PBEsol predicts that Ca2Pt2Cd (space group Immm) (remark: without LO-TO splitting) has a highest optical phonon frequency at Γ of 220 cm^-1. HSE06 predicts that La3AlO (space group Pm-3m) (+3.38% shear strain between [110] and [001]) (remark: without LO-TO splitting) has a highest optical phonon frequency at Γ of 362 cm^-1. PBEsol gives PbGe2Si3N8 (space group R-3m) (remark: without LO-TO splitting) a highest optical phonon frequency at Γ of 831 cm^-1. PET-OMat-S (machine-learned potential) predicts that MnWCo3 (space group Cc) (remark: without LO-TO splitting) has a highest optical phonon frequency at Γ of 277 cm^-1. r2SCANh gives ZnGa2SnN4 (space group Pc) (remark: without LO-TO splitting) a highest optical phonon frequency at Γ of 708 cm^-1. r2SCAN gives anti-CdI2-type Ti2O (space group P-3m1) (remark: without LO-TO splitting) a highest optical phonon frequency at Γ of 498 cm^-1. PBEsol predicts that V2W2CN3 (space group Pmm2) (remark: without LO-TO splitting) has a highest optical phonon frequency at Γ of 671 cm^-1. SOGGA predicts that Ba2SbBr (space group P4/mmm) (on the lattice of Sr2SbBr) (remark: without LO-TO splitting) has a highest optical phonon frequency at Γ of 159 cm^-1.